{"formula": "AlGaSe₂Te₂Zn", "sg": "P1", "xc": "r2SCAN and r2SCAN+rVV10", "frequency of the highest polar LO mode [cm^-1]": 371}
{"formula": "BeP₂Sn", "sg": "I4̄2d", "xc": "r2SCAN meta-GGA", "frequency of the highest polar LO mode [cm^-1]": 590}
{"formula": "AgNb2O6", "sg": "P21/c", "xc": "r2SCAN and HSE06", "frequency of the highest polar LO mode [cm^-1]": 903}
{"formula": "BaV2O2F8", "sg": "P-1", "xc": "r2SCAN and r2SCAN+rVV10", "frequency of the highest polar LO mode [cm^-1]": 1122}